{"compound": "calcium ferrate(IV)", "space_group": "Im-3", "method": "r2SCAN meta-GGA", "cell volume V (40 atoms) [Å³]": 423.2}
{"compound": "SnSiSe4", "space_group": "C2", "method": "DFT (PBEsol)", "cell volume V [Å³]": 733.3, "number of atoms in the cell": 24}
{"compound": "MnCo2In8", "space_group": "Cmmm", "method": "r2SCAN meta-GGA", "cell volume V (22 atoms) [Å³]": 482.0}
{"compound": "Ba2Pb4HfO8", "space_group": "I4/mmm", "method": "r2SCAN meta-GGA", "cell volume V (30 atoms) [Å³]": 567.8}
{"compound": "Cu3Pt", "space_group": "Fm-3m", "method": "r²SCAN+SOC", "cell volume V (16 atoms) [Å³]": 200.8}
{"compound": "SO2", "space_group": "Aea2", "method": "r²SCAN+D3(BJ)", "cell volume V (12 atoms) [Å³]": 202.5}
{"compound": "LaPdSn2", "space_group": "Cmcm", "method": "r²SCAN+SOC", "cell volume V (Z = 4) [Å³]": 405.8}
{"compound": "ZrTa3C4", "space_group": "P4/mmm", "method": "DFT (PBE)", "cell volume V [Å³]": 92.80, "number of atoms in the cell": 8}